{"compound": "CuGa2SeS3", "space_group": "P1", "method": "DFT-r2SCAN", "bulk modulus K [GPa]": 40}